Within r²SCAN + SOC, Co3AuAl4 in #123 is found to have an orbital moment of Au for a-axis magnetisation of 0.014 μ_B.
copper(II) nitrate in #2 was studied in r²SCAN + SOC, where its orbital moment per Cu atom for M ∥ [−0.51 1 0.85] equals 0.028 μ_B and its orbital moment per Cu atom for M ∥ [1 0.30 0.65] equals 0.032 μ_B.